Formula & Space group & System & Method & Remark & Result \\
\hline
LaV$_2$O$_6$(IO$_3$) & Pbcm & Si on the vanadium site, crystallographic site 4c, frac. coords. [0.47, 0.25, 0] & r²SCAN with HSE06 band edges & further charges may be stable & acceptor level (0/-) above E$_v$ 1.39 eV; acceptor level (0/-) below E$_c$ 2.56 eV \\
ordered Mg$_{0.75}$Zn$_{0.25}$O & Cmmm & N on the O site, Wyckoff position 4h (0.25, 0, 0.5) & r²SCAN with HSE06 band edges & - & donor level (+/0) above E$_v$ 1.42 eV; donor level (+/0) below E$_c$ 3.87 eV; acceptor level (0/-) above E$_v$ 2.20 eV; acceptor level (0/-) below E$_c$ 3.09 eV \\
dehydroxylated pyrophyllite (Al2Si4O11) & P-1 & interstitial O & HSE06 & further charges may be stable & acceptor level (0/-) above E$_v$ 2.54 eV; acceptor level (0/-) below E$_c$ 3.58 eV; double acceptor level (-/2-) above E$_v$ 3.59 eV; double acceptor level (-/2-) below E$_c$ 2.53 eV \\
tetradymite-type Bi$_2$Te$_2$Se & - & native Te interstitial & HSE06 & - & donor level (+/0) above E$_v$ 0.43 eV; donor level (+/0) below E$_c$ 0.27 eV \\
melt-quenched amorphous O$_{60}$Sr$_{20}$Ti$_{20}$ & - & interstitial C atom, average over sites & HSE06 & this method failed its lab check; a learned potential made the glass & transition level (2+/2-) above E$_v$ 3.71 eV; transition level (2+/2-) below E$_c$ 1.09 eV \\
Ag$_2$InGaO$_4$ & P$\bar{3}$m1 & Si on the Ga site & r²SCAN with HSE06 band edges & - & donor level (+/0) above E$_v$ 1.70 eV; donor level (+/0) below E$_c$ 0.05 eV \\
tungsten sulfoselenide (WSeS) & P$\bar{6}$m2 & interstitial H atom & r²SCAN+rVV10 with HSE06 band edges & - & donor level (+/0) above E$_v$ 1.12 eV; donor level (+/0) below E$_c$ 0.05 eV \\
Si2N2O & Cmc21 & N on O's site next to O on N's site & r²SCAN & - & donor level (+/0) above E$_v$ 0.53 eV; transition level (0/2-) above E$_v$ 4.35 eV \\
Mg2C3 & Pnnm & B on C's site, site 2a at 0 0 0 & HSE06 & further charges may be stable & acceptor level (0/-) above E$_v$ 0.56 eV; acceptor level (0/-) below E$_c$ 1.86 eV \\
HfZrO4 & Pc & Ga on Hf's site next to W on Hf's site, an ordered alloy & HSE06 & a level of Ga_Hf–W_Hf may be missing & double donor level (2+/+) above E$_v$ 0.55 eV; double donor level (2+/+) below E$_c$ 5.03 eV; donor level (+/0) above E$_v$ 3.33 eV; donor level (+/0) below E$_c$ 2.26 eV; acceptor level (0/-) above E$_v$ 3.80 eV; acceptor level (0/-) below E$_c$ 1.78 eV \\
bismuth telluroiodide (BiTeI) & P2$_1$/m & interstitial H atom & DD-RSH-CAM & - & transition level (+/-) above E$_v$ 1.30 eV; transition level (+/-) below E$_c$ 0.51 eV \\
bismuth arsenate (BiAsO$_4$) & P2$_1$/c & N on the O site, 4e site (0.36, 0.6, 0.03) & HSE06 & - & donor level (+/0) above E$_v$ 0.92 eV; donor level (+/0) below E$_c$ 3.90 eV; acceptor level (0/-) above E$_v$ 1.48 eV; acceptor level (0/-) below E$_c$ 3.34 eV \\
ScSe$_2$ & C2/m & Cl on the Se site, on the 4i (0.19, 0, 0.72) site & r²SCAN with HSE06 band edges & - & donor level (+/0) above E$_v$ 0.88 eV; donor level (+/0) below E$_c$ 0.02 eV \\
alpha-tin monoxide & P4/nmm & N–vacancy defect pair (N$_{\mathrm{O}}$–V$_{\mathrm{Sn}}$) & HSE06 & - & transition level (-/3-) above E$_v$ 0.18 eV; transition level (-/3-) below E$_c$ 0.44 eV \\
tetragonal zircon BVO & I4$_1$/amd & native O interstitial & r²SCAN with HSE06 band edges & - & donor level (+/0) above E$_v$ 0.74 eV; donor level (+/0) below E$_c$ 3.00 eV; transition level (0/2-) above E$_v$ 1.89 eV; transition level (0/2-) below E$_c$ 1.85 eV \\
orthorhombic La$_2$TiO$_5$ & - & Nb on the Ti site & r²SCAN with HSE06 band edges & - & donor level (+/0) above E$_v$ 4.26 eV; donor level (+/0) below E$_c$ 0.87 eV; acceptor level (0/-) above E$_v$ 4.50 eV; acceptor level (0/-) below E$_c$ 0.62 eV \\
Bi$_2$S$_6$O$_{21}$ & P$\bar{1}$ & Pb on the Bi site, on the 2i (0.08, 0.09, 0.26) site & HSE06 & further charges may be stable & transition level (+/-) above E$_v$ 0.75 eV; transition level (+/-) below E$_c$ 5.26 eV \\
amorphous HfAl2O5 & - & interstitial H, mean over sites & HSE06 & this method failed its lab check; a learned potential made the glass & transition level (+/-) above E$_v$ 3.97 eV; transition level (+/-) below E$_c$ 1.76 eV \\
PZT 20/80 (Pb$_5$ZrTi$_4$O$_{15}$) & Cmm2 & antisite Zr on the Ti sublattice, 4e site (0, 0.3, 0.45) & HSE06 & - & transition level (2+/0) above E$_v$ 0.05 eV; transition level (2+/0) below E$_c$ 3.16 eV \\
monoclinic bismuth(III) oxide & - & Bi monovacancy, 4e site (0.02, 0.18, 0.36) & HSE06 & - & triple donor level (3+/2+) above E$_v$ 0.12 eV; triple donor level (3+/2+) below E$_c$ 3.25 eV \\
CdI2-type hafnium disulfide & - & W on the Hf site & r²SCAN+rVV10 with HSE06 band edges & - & donor level (+/0) above E$_v$ 0.82 eV; donor level (+/0) below E$_c$ 1.04 eV; acceptor level (0/-) above E$_v$ 1.13 eV; acceptor level (0/-) below E$_c$ 0.73 eV \\
BaMg$_5$Bi$_4$ & P$\bar{3}$m1 & C on the Bi site, Wyckoff position 2d (1/3, 2/3, 0.4) & HSE06 & - & acceptor level (0/-) above E$_v$ 0.00 eV; acceptor level (0/-) below E$_c$ 0.59 eV \\
Sr$_7$Hf(BO$_3$)$_6$ & R$\bar{3}$ & O monovacancy, on the 18f position with (x, y, z) = (0.01, 0.74, 0.8) & HSE06 & - & double donor level (2+/+) above E$_v$ 3.07 eV; double donor level (2+/+) below E$_c$ 3.05 eV; donor level (+/0) above E$_v$ 3.48 eV; donor level (+/0) below E$_c$ 2.65 eV; acceptor level (0/-) above E$_v$ 5.81 eV; acceptor level (0/-) below E$_c$ 0.32 eV \\
Sr$_3$Sc$_2$O$_6$ & I4/mmm & O monovacancy, on the 8g position, fractional coordinates 0, 0.5, 0.08 & HSE06 & further charges may be stable & double donor level (2+/+) above E$_v$ 2.93 eV; double donor level (2+/+) below E$_c$ 1.12 eV; donor level (+/0) above E$_v$ 3.59 eV; donor level (+/0) below E$_c$ 0.46 eV \\